Calculated properties

ruthenium zirconium silicide (Ru2ZrSi) [#225]; r²SCAN; lattice vibrational entropy at 50 K: 4.8 J/(mol K); lattice vibrational entropy at 100 K: 25.6 J/(mol K); lattice vibrational entropy at 200 K: 72.4 J/(mol K); lattice vibrational entropy at 298 K: 106.8 J/(mol K); lattice vibrational entropy at 600 K: 173.2 J/(mol K); lattice vibrational entropy at 1000 K: 223.6 J/(mol K)
lead telluride (Pb2Te3) [#15]; r2SCAN+rVV10; lattice vibrational entropy at 50 K: 77.0 J/(mol K); lattice vibrational entropy at 100 K: 147.5 J/(mol K); lattice vibrational entropy at 200 K: 229.0 J/(mol K); lattice vibrational entropy at 298 K: 278.0 J/(mol K); lattice vibrational entropy at 600 K: 364.5 J/(mol K); lattice vibrational entropy at 1000 K: 428.5 J/(mol K)
copper zinc manganese sulfide (CuZn2MnS4) [#121]; r²SCAN; lattice vibrational entropy at 50 K: 26.4 J/(mol K); lattice vibrational entropy at 100 K: 79.2 J/(mol K); lattice vibrational entropy at 200 K: 173.6 J/(mol K); lattice vibrational entropy at 298 K: 243.2 J/(mol K); lattice vibrational entropy at 600 K: 375.2 J/(mol K); lattice vibrational entropy at 1000 K: 475.2 J/(mol K)
Sn(SeO3)2 [#205]; r²SCAN; lattice vibrational entropy at 50 K: 21.6 J/(mol K); lattice vibrational entropy at 100 K: 61.2 J/(mol K); lattice vibrational entropy at 200 K: 135.0 J/(mol K); lattice vibrational entropy at 298 K: 195.3 J/(mol K); lattice vibrational entropy at 600 K: 326.7 J/(mol K); lattice vibrational entropy at 1000 K: 434.7 J/(mol K)
LiEuPS4 [#142]; r²SCAN; lattice vibrational entropy at 50 K: 26.6 J/(mol K); lattice vibrational entropy at 100 K: 70.7 J/(mol K); lattice vibrational entropy at 200 K: 145.6 J/(mol K); lattice vibrational entropy at 298 K: 201.6 J/(mol K); lattice vibrational entropy at 600 K: 313.6 J/(mol K); lattice vibrational entropy at 1000 K: 400.4 J/(mol K)
C2H6O [Pc]; r2SCAN+rVV10; lattice vibrational entropy at 50 K: 12.6 J/(mol K); lattice vibrational entropy at 100 K: 35.1 J/(mol K); lattice vibrational entropy at 200 K: 69.3 J/(mol K); lattice vibrational entropy at 298 K: 95.4 J/(mol K); lattice vibrational entropy at 600 K: 162.9 J/(mol K); lattice vibrational entropy at 1000 K: 235.8 J/(mol K)
aluminum iridium oxide (Al2IrO6) [#136]; r²SCAN; lattice vibrational entropy at 50 K: 2.7 J/(mol K); lattice vibrational entropy at 100 K: 17.1 J/(mol K); lattice vibrational entropy at 200 K: 63.9 J/(mol K); lattice vibrational entropy at 298 K: 115.2 J/(mol K); lattice vibrational entropy at 600 K: 240.3 J/(mol K); lattice vibrational entropy at 1000 K: 347.4 J/(mol K)
sodium aluminum phosphide (Na3AlP2) [#72]; r²SCAN; lattice vibrational entropy at 50 K: 16.8 J/(mol K); lattice vibrational entropy at 100 K: 57.0 J/(mol K); lattice vibrational entropy at 200 K: 129.6 J/(mol K); lattice vibrational entropy at 298 K: 181.8 J/(mol K); lattice vibrational entropy at 600 K: 281.4 J/(mol K); lattice vibrational entropy at 1000 K: 356.4 J/(mol K)
platinum aluminum oxide (PtAlO4) [#109]; r²SCAN; lattice vibrational entropy at 50 K: 2.4 J/(mol K); lattice vibrational entropy at 100 K: 13.8 J/(mol K); lattice vibrational entropy at 200 K: 48.0 J/(mol K); lattice vibrational entropy at 298 K: 82.8 J/(mol K); lattice vibrational entropy at 600 K: 166.2 J/(mol K); lattice vibrational entropy at 1000 K: 237.6 J/(mol K)
Mg6SeS5 [#12]; r²SCAN; lattice vibrational entropy at 50 K: 13 J/(mol K); lattice vibrational entropy at 100 K: 76 J/(mol K); lattice vibrational entropy at 200 K: 214 J/(mol K); lattice vibrational entropy at 298 K: 317 J/(mol K); lattice vibrational entropy at 600 K: 516 J/(mol K); lattice vibrational entropy at 1000 K: 666 J/(mol K)
Ba3Bi(BO3)3 [#148]; r²SCAN; lattice vibrational entropy at 50 K: 45 J/(mol K); lattice vibrational entropy at 100 K: 131 J/(mol K); lattice vibrational entropy at 200 K: 272 J/(mol K); lattice vibrational entropy at 298 K: 376 J/(mol K); lattice vibrational entropy at 600 K: 598 J/(mol K); lattice vibrational entropy at 1000 K: 786 J/(mol K)
potassium zirconium iridium oxide (K3ZrIr2O9) [#194]; r²SCAN; lattice vibrational entropy at 50 K: 24 J/(mol K); lattice vibrational entropy at 100 K: 93 J/(mol K); lattice vibrational entropy at 200 K: 230 J/(mol K); lattice vibrational entropy at 298 K: 340 J/(mol K); lattice vibrational entropy at 600 K: 573 J/(mol K); lattice vibrational entropy at 1000 K: 756 J/(mol K)
Ca4Se3S [#123]; r2SCAN+rVV10; lattice vibrational entropy at 50 K: 20.0 J/(mol K); lattice vibrational entropy at 100 K: 81.6 J/(mol K); lattice vibrational entropy at 200 K: 188.8 J/(mol K); lattice vibrational entropy at 298 K: 261.6 J/(mol K); lattice vibrational entropy at 600 K: 396.8 J/(mol K); lattice vibrational entropy at 1000 K: 497.6 J/(mol K)
potassium platinum bromide (K2PtBr4) [#123]; r2SCAN+rVV10; lattice vibrational entropy at 50 K: 62.3 J/(mol K); lattice vibrational entropy at 100 K: 141.4 J/(mol K); lattice vibrational entropy at 200 K: 247.1 J/(mol K); lattice vibrational entropy at 298 K: 314.3 J/(mol K); lattice vibrational entropy at 600 K: 434.0 J/(mol K); lattice vibrational entropy at 1000 K: 522.9 J/(mol K)
scandium vanadium oxide (ScVO4) [#63]; r²SCAN; lattice vibrational entropy at 50 K: 4.8 J/(mol K); lattice vibrational entropy at 100 K: 22.8 J/(mol K); lattice vibrational entropy at 200 K: 67.2 J/(mol K); lattice vibrational entropy at 298 K: 105.6 J/(mol K); lattice vibrational entropy at 600 K: 192.0 J/(mol K); lattice vibrational entropy at 1000 K: 264.0 J/(mol K)
barium zinc arsenide (Ba2ZnAs2) [#36]; r2SCAN+rVV10; lattice vibrational entropy at 50 K: 35.0 J/(mol K); lattice vibrational entropy at 100 K: 91.0 J/(mol K); lattice vibrational entropy at 200 K: 167.0 J/(mol K); lattice vibrational entropy at 298 K: 214.5 J/(mol K); lattice vibrational entropy at 600 K: 300.5 J/(mol K); lattice vibrational entropy at 1000 K: 364.0 J/(mol K)
Mg3TeO6 [#148]; r²SCAN; lattice vibrational entropy at 50 K: 4 J/(mol K); lattice vibrational entropy at 100 K: 25 J/(mol K); lattice vibrational entropy at 200 K: 90 J/(mol K); lattice vibrational entropy at 298 K: 153 J/(mol K); lattice vibrational entropy at 600 K: 299 J/(mol K); lattice vibrational entropy at 1000 K: 419 J/(mol K)
perovskite CaTcO3; r²SCAN; lattice vibrational entropy at 50 K: 3.5 J/(mol K); lattice vibrational entropy at 100 K: 18.5 J/(mol K); lattice vibrational entropy at 200 K: 58.5 J/(mol K); lattice vibrational entropy at 298 K: 93.5 J/(mol K); lattice vibrational entropy at 600 K: 169.5 J/(mol K); lattice vibrational entropy at 1000 K: 230.5 J/(mol K)
InSiS3 [#12]; r2SCAN+rVV10; lattice vibrational entropy at 50 K: 18.0 J/(mol K); lattice vibrational entropy at 100 K: 47.0 J/(mol K); lattice vibrational entropy at 200 K: 100.5 J/(mol K); lattice vibrational entropy at 298 K: 141.0 J/(mol K); lattice vibrational entropy at 600 K: 221.5 J/(mol K); lattice vibrational entropy at 1000 K: 283.5 J/(mol K)
CaBi2O6 [P-31m]; r²SCAN; lattice vibrational entropy at 50 K: 18.0 J/(mol K); lattice vibrational entropy at 100 K: 55.8 J/(mol K); lattice vibrational entropy at 200 K: 132.3 J/(mol K); lattice vibrational entropy at 298 K: 196.2 J/(mol K); lattice vibrational entropy at 600 K: 333.9 J/(mol K); lattice vibrational entropy at 1000 K: 444.6 J/(mol K)
Ag2HgSnSe2S2 [#5]; r2SCAN+rVV10; lattice vibrational entropy at 50 K: 89.6 J/(mol K); lattice vibrational entropy at 100 K: 169.6 J/(mol K); lattice vibrational entropy at 200 K: 281.6 J/(mol K); lattice vibrational entropy at 298 K: 355.2 J/(mol K); lattice vibrational entropy at 600 K: 490.4 J/(mol K); lattice vibrational entropy at 1000 K: 591.2 J/(mol K)
yttrium molybdenum nitride (YMoN3) [#40]; r²SCAN; lattice vibrational entropy at 50 K: 7.0 J/(mol K); lattice vibrational entropy at 100 K: 25.0 J/(mol K); lattice vibrational entropy at 200 K: 64.0 J/(mol K); lattice vibrational entropy at 298 K: 97.0 J/(mol K); lattice vibrational entropy at 600 K: 170.0 J/(mol K); lattice vibrational entropy at 1000 K: 230.0 J/(mol K)
Ag2GeSeS2 [Cmc21]; r²SCAN; lattice vibrational entropy at 50 K: 53.4 J/(mol K); lattice vibrational entropy at 100 K: 108.0 J/(mol K); lattice vibrational entropy at 200 K: 187.8 J/(mol K); lattice vibrational entropy at 298 K: 241.8 J/(mol K); lattice vibrational entropy at 600 K: 342.6 J/(mol K); lattice vibrational entropy at 1000 K: 418.2 J/(mol K)
Mg3Se2S [#9]; r2SCAN+rVV10; lattice vibrational entropy at 50 K: 19.8 J/(mol K); lattice vibrational entropy at 100 K: 57.6 J/(mol K); lattice vibrational entropy at 200 K: 127.2 J/(mol K); lattice vibrational entropy at 298 K: 178.2 J/(mol K); lattice vibrational entropy at 600 K: 277.2 J/(mol K); lattice vibrational entropy at 1000 K: 352.2 J/(mol K)
Eu2SiO3Cl2 [#87]; r²SCAN; lattice vibrational entropy at 50 K: 29.6 J/(mol K); lattice vibrational entropy at 100 K: 80.8 J/(mol K); lattice vibrational entropy at 200 K: 164.0 J/(mol K); lattice vibrational entropy at 298 K: 224.0 J/(mol K); lattice vibrational entropy at 600 K: 345.6 J/(mol K); lattice vibrational entropy at 1000 K: 442.4 J/(mol K)
Ni-Cu compound Ni3Cu [#221]; r²SCAN; lattice vibrational entropy at 50 K: 4.8 J/(mol K); lattice vibrational entropy at 100 K: 27.2 J/(mol K); lattice vibrational entropy at 200 K: 75.2 J/(mol K); lattice vibrational entropy at 298 K: 110.0 J/(mol K); lattice vibrational entropy at 600 K: 176.8 J/(mol K); lattice vibrational entropy at 1000 K: 227.2 J/(mol K)
nickel palladium silicide (NiPdSi2) [#11]; r²SCAN; lattice vibrational entropy at 50 K: 6.0 J/(mol K); lattice vibrational entropy at 100 K: 26.8 J/(mol K); lattice vibrational entropy at 200 K: 70.8 J/(mol K); lattice vibrational entropy at 298 K: 104.0 J/(mol K); lattice vibrational entropy at 600 K: 169.6 J/(mol K); lattice vibrational entropy at 1000 K: 219.6 J/(mol K)
PtSe4 [P21/c]; r2SCAN+rVV10; lattice vibrational entropy at 50 K: 23.0 J/(mol K); lattice vibrational entropy at 100 K: 66.5 J/(mol K); lattice vibrational entropy at 200 K: 136.0 J/(mol K); lattice vibrational entropy at 298 K: 182.0 J/(mol K); lattice vibrational entropy at 600 K: 266.5 J/(mol K); lattice vibrational entropy at 1000 K: 330.0 J/(mol K)
Ba2ZnSbAs [#11]; r2SCAN+rVV10; lattice vibrational entropy at 50 K: 43.5 J/(mol K); lattice vibrational entropy at 100 K: 103.0 J/(mol K); lattice vibrational entropy at 200 K: 180.0 J/(mol K); lattice vibrational entropy at 298 K: 228.0 J/(mol K); lattice vibrational entropy at 600 K: 314.0 J/(mol K); lattice vibrational entropy at 1000 K: 377.5 J/(mol K)
YOF [#62]; r²SCAN; lattice vibrational entropy at 50 K: 2.4 J/(mol K); lattice vibrational entropy at 100 K: 12.9 J/(mol K); lattice vibrational entropy at 200 K: 39.6 J/(mol K); lattice vibrational entropy at 298 K: 62.1 J/(mol K); lattice vibrational entropy at 600 K: 109.2 J/(mol K); lattice vibrational entropy at 1000 K: 146.1 J/(mol K)
NaLiPb2Br6 [R3]; r2SCAN+rVV10; lattice vibrational entropy at 50 K: 108 J/(mol K); lattice vibrational entropy at 100 K: 229 J/(mol K); lattice vibrational entropy at 200 K: 384 J/(mol K); lattice vibrational entropy at 298 K: 480 J/(mol K); lattice vibrational entropy at 600 K: 652 J/(mol K); lattice vibrational entropy at 1000 K: 779 J/(mol K)
strontium ruthenium oxide (SrRu2O6) [#162]; r²SCAN; lattice vibrational entropy at 50 K: 14.4 J/(mol K); lattice vibrational entropy at 100 K: 46.8 J/(mol K); lattice vibrational entropy at 200 K: 117.0 J/(mol K); lattice vibrational entropy at 298 K: 177.3 J/(mol K); lattice vibrational entropy at 600 K: 312.3 J/(mol K); lattice vibrational entropy at 1000 K: 421.2 J/(mol K)